crystal  space group  system  theory  remark  result
C20H20AsF6O4S8  P-1  -  r²SCAN+rVV10  -  fluorine 2p density of states at the Fermi energy per eV per fluorine atom 0.00
Zn2SnSiN4  I-4  -  DFT-r2SCAN  without LO-TO splitting  top zone-centre optical mode 798 cm-1
SnSi<sub>4</sub>  Imm2  -  DFT-r2SCAN  -  mass density 3.390 g/cm³; average nearest-neighbor distance ⟨d<sub>NN</sub>⟩ 2.402 Å; cell parameter a 3.995 Å; lattice parameter b 19.96 Å; unit-cell parameter c 5.675 Å; avg. NN distance at the Sn site (4 neighbors) 2.570 Å
Rh<sub>2</sub>TaTi  P4/mmm  -  DFT-r2SCAN  -  real part ε<sub>1</sub> of the complex permittivity for 633 nm light 1.6; dielectric loss factor ε″ at 633 nm wavelength 26
V4C2InSn  P-6m2  -  DFT-r2SCAN  -  enthalpy of formation -0.43 eV/atom
HgAg<sub>4</sub>Ge<sub>2</sub>S<sub>7</sub>  Cc  -  DFT-r2SCAN  signs depend on the cell's orientation  ionic contribution to the Pockels coefficient r<sub>33</sub> 9.15 pm/V; ionic contribution to the Pockels coefficient r<sub>21</sub> 1.94 pm/V; ionic contribution to the Pockels coefficient r<sub>62</sub> 1.48 pm/V; ionic contribution to the Pockels coefficient r<sub>51</sub> -1.22 pm/V; ionic contribution to the Pockels coefficient r<sub>13</sub> -0.72 pm/V; ionic contribution to the Pockels coefficient r<sub>23</sub> 1.70 pm/V
ScY<sub>2</sub>La<sub>9</sub>  P4/mmm  -  DFT-r2SCAN  metallic, and in good metals electrons carry most of the heat  bulk-to-shear modulus ratio 1.28; longitudinal wave speed c<sub>L</sub> 3.07 km s⁻¹; transverse sound velocity 1.90 km s⁻¹; v<sub>m</sub> 2.09 km s⁻¹; characteristic Debye temperature Θ 187 K; minimum lattice thermal conductivity 0.35 W/m-K
Sr3CoO5  I4/mcm  -  r²SCAN+U  -  bulk modulus B 88 GPa
PtAsP  P2<sub>1</sub>3  (2 1 0) surface, outermost layer As, subsurface a half-occupied layer of Pt and P, from the bulk band edges  DFT-HSE06  -  conduction band minimum below the vacuum level 4.23 eV
Li<sub>2</sub>HCl  R-3m  +3% biaxial strain in the (0001) plane  SCAN  -  mean atomic volume 13.8 Å³ per atom
cubic LaAlO<sub>3</sub>(110)/YBO<sub>3</sub>(100)  -  -  r²SCAN+rVV10 with HSE06 band edges  -  VBO (film − the substrate) 0.479 eV; CBO (film − the substrate) -1.77 eV
Mn<sub>3</sub>C  Pnma  -  DFT-r2SCAN  -  mean net atomic charge of Mn from Bader analysis 0.51 e; mean net atomic charge of C from Bader analysis -1.53 e